According to r2SCAN+U, Y2AlVO6 (P21/c) has a distance to the convex hull of 6 meV/atom and a density of 5.44 g cm⁻³.
At the r2SCAN meta-GGA level, the silver platinum oxide AgPtO2 (P2/m) shows a distance to the convex hull of 23 meV/atom, an E_coh of 4.02 eV per atom, a density of 10.24 g cm⁻³ and a formation energy with SOC of -0.467 eV per atom.
At the r2SCAN+rVV10 level, K4PH (C2/c) shows a distance to the convex hull of 56 meV/atom, an E_coh of 1.88 eV per atom and a density of 1.50 g cm⁻³.
At the r2SCAN+rVV10 level, CsAcTiS4 (P21/m) shows a distance to the convex hull of 0.0 meV/atom, an E_coh of 5.08 eV per atom, a density of 4.17 g cm⁻³ and a formation energy with SOC of -1.960 eV per atom.
According to r2SCAN+rVV10, the barium tin sulfide Ba3Sn2S7 (P21/c) has a distance to the convex hull of 9 meV/atom, an E_coh of 4.49 eV per atom, a density of 4.20 g cm⁻³ and a formation energy with SOC of -1.556 eV per atom. When it is measured, the density is 4.21 g/cm³ (monoclinic, X-ray diffraction).
At the r2SCAN meta-GGA level, Be3P2 (P42/nmc) shows a distance to the convex hull of 0.0 meV/atom, an E_coh of 3.96 eV per atom and a density of 2.24 g cm⁻³. Measurements on Be3P2 (cubic, Ia-3) find a density of 2.24 g/cm³ (298 K).
According to r2SCAN meta-GGA, CaLaON (Pmma) has a distance to the convex hull of 129 meV/atom, an E_coh of 5.66 eV per atom and a density of 4.53 g cm⁻³.
At the r2SCAN+rVV10 level, Rb2LaDySe4 (P2/m) (remark: 4f levels left out) shows a distance to the convex hull of 10 meV/atom and a density of 5.14 g cm⁻³.
According to r2SCAN+rVV10, C5H5NCl2 (P21/m) has a distance to the convex hull of 236 meV/atom, an E_coh of 4.62 eV per atom and a density of 1.65 g cm⁻³.
According to r2SCAN+rVV10, K2PtCl6-type RhCs2Cl6 has a distance to the convex hull of 0.0 meV/atom, an E_coh of 3.26 eV per atom and a density of 3.76 g cm⁻³.
At the r2SCAN meta-GGA level, the calcium yttrium ruthenium oxide Ca2YRuO6 (Pc) shows a distance to the convex hull of 13 meV/atom, an E_coh of 5.89 eV per atom and a density of 4.82 g cm⁻³.
According to r2SCAN+U+rVV10, the rubidium magnesium vanadium iodide RbMgVI6 (C2) has a distance to the convex hull of 56 meV/atom, a density of 4.13 g cm⁻³ and a formation energy with SOC of -0.989 eV per atom.